Computed values

Hf<sub>2</sub>CN [R-3m, no. 166] by r2SCAN meta-GGA -> spin polarization of the current (negative for minority spin) 0.00 %, minimum directional plasma frequency 6.65 eV, largest plasma energy ħω_p along any direction 6.97 eV, bulk resistivity times mean free path, ρ<sub>0λ</sub> 10.7 10⁻¹⁶ Ω m², product of bulk resistivity and mean free path along the most favourable axis 10.4 10⁻¹⁶ Ω m², ρλ figure of merit along the least favorable axis 11.1 10⁻¹⁶ Ω m²
Al<sub>3</sub>Ga<sub>3</sub>In [I4mm, no. 107] by r2SCAN meta-GGA -> spin polarization of the current (negative for minority spin) 0.00 %, minimum directional plasma frequency 8.35 eV, largest plasma energy ħω_p along any direction 10.17 eV, bulk resistivity times mean free path, ρ<sub>0λ</sub> 7.3 10⁻¹⁶ Ω m², product of bulk resistivity and mean free path along the most favourable axis 6.5 10⁻¹⁶ Ω m², ρλ figure of merit along the least favorable axis 9.5 10⁻¹⁶ Ω m²
AlCo<sub>4</sub>Fe<sub>3</sub> [R-3m, no. 166] by r2SCAN meta-GGA -> spin polarization of the current (negative for minority spin) 100 %, minimum directional plasma frequency 5.64 eV, largest plasma energy ħω_p along any direction 5.93 eV, bulk resistivity times mean free path, ρ<sub>0λ</sub> 14.7 10⁻¹⁶ Ω m², product of bulk resistivity and mean free path along the most favourable axis 14.3 10⁻¹⁶ Ω m², ρλ figure of merit along the least favorable axis 15.6 10⁻¹⁶ Ω m²
TaHfSr<sub>2</sub>O<sub>6</sub> [P2<sub>1</sub>/c, no. 14] by r²SCAN+rVV10 -> spin polarization of the current (negative for minority spin) 0.00 %, rms Fermi velocity 5.26 10⁵ m/s, minimum directional plasma frequency 3.44 eV, bulk resistivity times mean free path, ρ<sub>0λ</sub> 21.5 10⁻¹⁶ Ω m², product of bulk resistivity and mean free path along the most favourable axis 21.3 10⁻¹⁶ Ω m², ρλ figure of merit along the least favorable axis 21.8 10⁻¹⁶ Ω m²
Mg2Co3Si [R-3m] by r2SCAN meta-GGA -> spin polarization of the current (negative for minority spin) 0.00 %, minimum directional plasma frequency 3.06 eV, largest plasma energy ħω_p along any direction 3.09 eV, bulk resistivity times mean free path, ρ<sub>0λ</sub> 16.4 10⁻¹⁶ Ω m², product of bulk resistivity and mean free path along the most favourable axis 16.1 10⁻¹⁶ Ω m², ρλ figure of merit along the least favorable axis 17.0 10⁻¹⁶ Ω m²
GaCo<sub>5</sub> [P-62m, no. 189] by r2SCAN meta-GGA -> spin polarization of the current (negative for minority spin) 82 %, minimum directional plasma frequency 5.45 eV, largest plasma energy ħω_p along any direction 5.76 eV, bulk resistivity times mean free path, ρ<sub>0λ</sub> 11.6 10⁻¹⁶ Ω m², product of bulk resistivity and mean free path along the most favourable axis 11.6 10⁻¹⁶ Ω m², ρλ figure of merit along the least favorable axis 11.6 10⁻¹⁶ Ω m²